Formula & Space group & Functional & ħω_p (intraband, unscreened) [eV] & Minimum Drude plasma frequency over polarization directions [eV] & ħω of the lowest plasmon [eV] & Negative of the ratio of the real to the imaginary part of the permittivity at 633 nm & Fraction of incident sunlight absorbed by an opaque specimen [%] & Daylight transmission at 10 nm thickness [%] \\
\hline
Sr2PtAu3Zn4 & P-4m2 & r2SCAN & 5.17 & 3.64 & 10.49 & 0.87 & 28 & 31 \\